First-principles data

| Compound | Symmetry | Method | Result |
|---|---|---|---|
| BiBO3 | R-3c | r2SCAN | ΔE_f -1.97 eV per atom |
| PtRhZn6 | #25 | r2SCAN | second-order elastic constant C44 31.0 GPa; second-order elastic constant C55 52.6 GPa; second-order elastic constant C66 32.2 GPa |
| Ga3MnSr | #221 | r2SCAN | magnetization M 0.00 Bohr magnetons per atom |
| RaYb2F8 | C2/m | r2SCAN | V_zz(Ra) 4.54 ×10²¹ V/m²; quadrupole asymmetry parameter for radium 0.18 |